Simulation summary

| compound | symmetry | functional | remark | magnetic moment [μB per formula unit] |
|---|---|---|---|---|
| MgMn4S6 | R-3 | GGA-PBEsol | - | 0.35 |
| CeSeBr | P4/nmm | r²SCAN | another spin order may be lower | 1.00 |
| Al₆Pt₂FeMn₃ | I4mm | BEEF-vdW | another spin order may be lower | 4.68 |
| TbSbTe | P4/nmm | GGA-PBE | 4f moments left out | 0.00 |
| WCl6 | R3m | r²SCAN+rVV10 | - | 0.00 |
| CrLi₂O₃ | Cmc2₁ | r²SCAN+U | - | 2.00 |
| Ga₈ZrC₇ | R-3m | HSE | - | 0.00 |
| Al₅RhY | P4/mmm | r²SCAN | - | 0.00 |
| VCrO₃F₂ | Cmcm | r²SCAN | another spin order may be lower | 3.00 |
| spinel Al₂CdO₄ | - | r²SCANh | - | 0.00 |
| Bi₂PtPdLa₂ | I-42d | r²SCANh | - | 0.00 |
| SnCsS₃ | P-1 | r²SCAN+rVV10 | - | 0.00 |
| WFe2Ni | P4/mmm | r²SCAN-L | - | 1.84 |
| Fe₃Na₂O₅ | P-3m1 | r²SCAN+U | the magnetic order is undecided | 0.64 |
| wurtzite-stannite CdLi₂GeS₄ | - | r²SCAN | - | 0.00 |
| Mn₂OCl₂ | I-4m2 | r²SCAN+U+rVV10 | - | 0.00 |
| CdMg₄Te₅ | I-4m2 | HSE | - | 0.00 |
| FeB | Pnma | GGA-PBEsol | - | 1.11 |
| Au₃CuEu₂Ge₄ | C222 | GGA-PBEsol | another spin order may be lower | 13.60 |
| TiAgSmO₄ | P-42₁m | r²SCAN | 4f moments left out | 0.00 |
| NiFe₄ | I4/mmm | r²SCAN | another spin order may be lower | 11.58 |
| Pu₂Cs₂F₇ | Cmmm | r²SCAN+U | - | 10.99 |
| ZnIr₂Sr₂ | Immm | r²SCAN | the magnetic order is undecided | 0.72 |
| VAg₂RbBr₈ | P-1 | r²SCAN+rVV10 | - | 0.00 |
| Sn₄AuRb₅ | Cm | r²SCAN | - | 0.00 |
| IrSi₂ | P-3m1 | r²SCAN | - | 0.00 |
| Be₂Zr₂I | P-6m2 | GGA-PBE | - | 0.00 |
| Ti₂BaO₅ | C2 | HSE | - | 0.00 |
| RbLaS2 | R-3m | r²SCAN | - | 0.00 |
| Sr2Ge2Si | Immm | r²SCAN | - | 0.00 |
| NiCrF5 | C2/c | TPSS | other calculations of this phase find no net moment | 5.00 |
| MoTl₄O₅ | P6₃ | r²SCAN | - | 0.00 |